Computed values

According to BEEF-vdW, GaIn₄PAs₄ (Imm2) ([010] axis strained by -2.4%, remaining dimensions unchanged) has a lowest ω_opt(Γ) (< 0 if imaginary) of 42.26 cm⁻¹. According to r²SCAN with HSE06 band edges, a substitutional selenium impurity at the arsenic site in CuCaAs (P6₃/mmc) has a transition level ε(+/0) measured from the VBM of 0.49 eV and a transition level ε(+/0) measured down from the CBM of 0.02 eV.